Calculated properties

Sn6C5 (C2/m, No. 12) | PBEsol | cell volume: 329.2 Å³ | number of atoms in the cell: 22
Hf2TaIn (P4/mmm, No. 123) | rSCAN | cell volume (Z = 1): 83.04 Å³
Li2PbF6 (P321) | PBEsol | cell volume (Z = 3): 326.1 Å³
InGaSTe (Ima2) | PET-OMat-S (machine-learned potential) | cell volume: 468.4 Å³ | number of atoms in the cell: 16
Fe2CoNi (P4/mmm, No. 123) | EAM (force field) (remark: doubtful: it relaxed to a cell whose proportions differ from the given one's by over 8%) | cell volume: 45.81 Å³ | number of atoms in the cell: 4
La2CoZrO6 (Fm-3m, No. 225) | PBE (remark: not the ground state; doubtful) | cell volume: 529.0 Å³ | number of formula units Z: 4
CoP (Pnma, No. 62) | optB86b-vdW | cell volume (8 atoms): 90.88 Å³ | volume per atom: 11.36 Å³
TiAl2 (Fm-3m, No. 225) | PBEsol | cell volume (12 atoms): 235.1 Å³
RhB (I41md, No. 109) | PBEsol | cell volume: 80.81 Å³ | number of formula units Z: 4 | volume per atom: 10.10 Å³
NiAuIn4 (P4/mmm, No. 123) | LDA | cell volume (Z = 1): 122.1 Å³
Ga3AlN3P (R3m, No. 160) | r2SCAN | cell volume (hexagonal axes): 316.6 Å³ | number of formula units Z: 3
SrPd2Sn (R-3m) | r2SCAN | cell volume (hexagonal axes, 12 atoms): 288.6 Å³